When CoNiCuAl in F-43m is calculated with DFT (LDA), the DOS near E_F (about ±0.2 eV) is 0.755 states/eV per atom and the mean magnitude of the group velocity on the Fermi surface is 2.534 10⁵ m/s.